| Formula | Space group | Theory | Unscreened Drude plasma energy [eV] | Lowest unscreened intraband plasma energy over electric-field directions [eV] | First (lowest) plasmon energy [eV] | Localized surface plasmon resonance quality factor −ε_1/ε_2 at 633 nm | Solar absorptivity of the opaque material [%] | Visible light transmittance of a 10 nm film [%] |
|---|---|---|---|---|---|---|---|---|
| Mg2Co3Ni | #166 | r²SCAN | 5.89 | 5.42 | 12.43 | 0.68 | 30 | 27 |